Simulation summary

Q: What does HSE06 with spin–orbit coupling give for holes in GaNbO4 (I-4) (remark: The holes are so heavy that they may hop rather than move in bands, which the calculation assumes)?
A: The peak τ-scaled power factor σS²/τ at 300 K is 25 ×10¹⁰ W/(m K² s), the peak τ-scaled power factor σS²/τ at 600 K is 32 ×10¹⁰ W/(m K² s) and the peak τ-scaled power factor σS²/τ at 900 K is 32 ×10¹⁰ W/(m K² s).

Task: estimate the r²SCAN with HSE06 band edges result for interstitial Li in MgS (F-43m).
Answer: charge-state transition level (+1/0) referenced to the VBM 4.43 eV and charge-state transition level (+1/0) under the CBM 0.10 eV

Q: What does r²SCAN with spin–orbit coupling give for Bi2 Pb2 S1 Te4 (P-3m1)?
A: The spin-orbit-induced spin splitting in the valence band is 0.00 meV, the spin-splitting parameter α of the valence band is 0.00 eV Å, the magnitude of the conduction-band spin splitting is 0.00 meV and the linear spin-splitting coefficient of the conduction band is 0.00 eV Å.

Q: What does GGA-PBEsol give for the (111) B1 Ca2 Rh6 surface (Fm-3m) (14.0 Å thick layer)?
A: The work function is 3.97 eV.

Q: What does r²SCAN with HSE06 band edges give for a Bi-site vacancy (VBi) in Bi7 O18 Ta3 (C2/m) (Wyckoff 8j, (x, y, z) = (0.15, 0.25, 0.34), defect E_f minimized over growth conditions)?
A: The midgap formation energy is 0.02 eV.

Task: estimate the GGA-PBEsol result for N4 Ti1 V1 Zr2 (I4/mmm) (remark: not the ground state).
Answer: lowest q = 0 optical phonon frequency ν_opt (minus sign if imaginary) 121.6 cm-1

Task: estimate the r²SCAN and r²SCAN+rVV10 result for Ge2OF4 (Cc).
Answer: highest LO frequency of the IR-active modes 969 cm-1

Task: estimate the WC result for B1 Cl1 Mg2 N2 (C2/c).
Answer: formation energy -1.33 eV atom⁻¹

Q: What does r²SCAN+rVV10 give for Ac1 Na3 Np2 Te6 (C2/m)?
A: The electron effective mass along b is 0.32 m_0, the effective electron mass at 6° to the a* axis is 0.51 m_0 and the effective mass m_n* for electrons 6° away from the c axis is 0.66 m_0.

Q: What does r²SCAN give for Ca6Cu3N5 (P42mc)?
A: The ⟨q_Bader⟩(Ca) is 1.43 e, the ⟨q_Bader⟩(Cu) is 0.07 e and the ⟨q_Bader⟩(N) is -1.76 e.

Q: What does HSE06 with spin–orbit coupling give for p-type conduction in NbCl4 (niobium tetrachloride) (C2/m) (remark: The holes are so heavy that they may hop rather than move in bands, which the calculation assumes)?
A: The thermopower at 900 K for a doping level of 1e+18 cm⁻³ is 780 uV/K, the thermopower at 900 K for a doping level of 1e+19 cm⁻³ is 582 uV/K, the thermopower at 900 K for a doping level of 1e+20 cm⁻³ is 383 uV/K and the thermopower at 900 K for a doping level of 1e+21 cm⁻³ is 174 uV/K.

Q: What does r²SCAN give for Ag2 F5 (C2/m)?
A: The maximum integrated spin magnetization within an atomic sphere is 0.38 μB and the energy of the most stable non-altermagnetic spin configuration with respect to the most stable altermagnetic one is -1.5 meV per magnetic atom.

Task: estimate the r²SCAN result for MgV2O6 (magnesium metavanadate) (C2/m).
Answer: calculated density 3.17 g/cc, energy above the lowest-energy combination of other phases 19 meV atom⁻¹ and cohesive energy 5.78 eV atom⁻¹

Task: estimate the r²SCAN result for RuTe2 (ruthenium ditelluride) (Pa-3) (600 K).
Answer: size of cubic forces relative to harmonic forces in per cent for classical thermal motion 17, percentage share of four-phonon interactions in the scattering of heat-conducting phonons 11 and coherence contribution to lattice thermal conductivity in percent 4

Q: What does r²SCAN+rVV10 give for P-43m Cu3NbSe4(110)/Pm-3m SrTiO3(110), lattice match 2?
A: The ideal work of separation (W_sep) is 0.832 J m⁻², the minimum atom–atom distance between film and substrate is 1.90 angstrom and the dipole potential step across the interface is 0.257 eV.

Q: What does r²SCAN give for Ba4InGe3 (Pmm2)?
A: The second-order elastic constant C44 is 16.0 GPa, the second-order elastic constant C55 is 12.6 GPa and the second-order elastic constant C66 is 33.2 GPa.

Q: What does r²SCAN give for B4 Cr1 La1 (Pbam)?
A: The second-order elastic constant C11 is 418 GPa, the second-order elastic constant C12 is 35.7 GPa, the second-order elastic constant C13 is 91.3 GPa, the second-order elastic constant C22 is 409 GPa, the second-order elastic constant C23 is 98.8 GPa and the second-order elastic constant C33 is 323 GPa.

Task: estimate the r²SCAN result for As1 H3 K3 Na3 P2 (R3).
Answer: formation energy -0.43 eV atom⁻¹

Task: estimate the r²SCAN+rVV10 with HSE06 band edges result for P2/c GdTaO4(001) covered by Fm-3m Pt(110) (remark: this method failed a lab check: a barrier's change between two metals on one substrate; 4f levels left out).
Answer: n-type barrier height 2.16 eV and p-type barrier height 3.44 eV

Q: What does r²SCAN give for Sr2Ag3In (Cm)?
A: The density of states at the Fermi energy is 0.63 per eV per atom.

Task: estimate the r²SCAN result for the (011) surface of epsilon-Cu3Sb (Pmmn) (ending in Cu over Cu and Cu).
Answer: surface energy 0.57 J m⁻²

Q: What does r²SCAN give for Ta2NbFe3 (P4/mmm)?
A: The absorption cross section per unit volume of a small sphere in water from 400 to 700 nm is 11 μm²/μm³ and the absorption cross section per unit volume of a small sphere in water from 700 to 1350 nm is 4.6 μm²/μm³.

Q: What does r²SCAN give for B2 Ir2 La1 N1 (I4/mmm)?
A: The density of states at the Fermi energy is 0.16 per eV per atom.

Task: estimate the HSE result for Ga on Si's site next to P on Si's site in alpha-quartz SiO2 (P3221).
Answer: pairing energy (Ga_Si^0 + P_Si^+1 -> (Ga_Si–P_Si)^+1, isolated defects minus complex) 0.52 eV and pairing energy (Ga_Si^-1 + P_Si^+1 -> (Ga_Si–P_Si)^0, isolated defects minus complex) 1.43 eV

Task: estimate the r²SCAN result for Ga1 Nd3 Ni1 S7 (P6_3).
Answer: MFA critical temperature neglecting the 4f magnetic moments 98 K, Curie-Weiss temperature Θ_CW (4f moments not included) -98 K, spin wave (SW) bandwidth W_SW 25 meV and maximum magnon propagation speed 12 km/s

Q: What does r²SCAN give for Ag4 Al1 Zn1 (Cmmm)?
A: The interband part of Im ε(ω) at a photon energy of 0.5 eV is 57, the interband part of Im ε(ω) at a photon energy of 0.75 eV is 28, the interband part of Im ε(ω) at a photon energy of 1 eV is 20, the interband part of Im ε(ω) at a photon energy of 1.25 eV is 12, the interband part of Im ε(ω) at a photon energy of 1.5 eV is 6.0 and the interband part of Im ε(ω) at a photon energy of 2 eV is 4.4.

Q: What does r²SCAN with HSE06 band edges give for a S substitutional on F (SF) in B1 Ba1 F2 Ga1 O3 (P6_3/m) (remark: further charges may be stable)?
A: The N_unpaired (q = +3) is 0.00, the N_unpaired (q = +1) is 0.00, the N_unpaired (q = 0) is 1 and the N_unpaired (q = -1) is 0.00.

Q: What does r²SCAN+rVV10 with HSE06 band edges give for the Sr self-interstitial (Sr_i) in Br6 Sr1 Th1 (Pmma) (in the growth environment that most promotes this defect) (remark: further charges may be stable)?
A: The formation energy at the VBM for charge state +2 is -4.91 eV and the formation energy at the VBM for charge state +1 is -1.87 eV.

Task: estimate the GGA-PBEsol result for Ge1 Li2 Ra1 Se4 (I-42m) ((001) in-plane biaxial strain of -0.8%).
Answer: lowest q = 0 optical phonon frequency ν_opt (minus sign if imaginary) 51.47 cm-1

Task: estimate the r²SCAN+rVV10 result for Ba1 Ca3 Co8 Ga1 Ge7 K1 (I4mm).
Answer: atomic volume 19.0 Å³/atom

Q: What does r²SCAN give for La1 Ni6 Si4 (P-6m2)?
A: The net spin moment is 0.00 Bohr magnetons per atom.

Q: What does HSE give for C12H18N2O2 (P2_1/c)?
A: The computed E_g is 6.12 eV.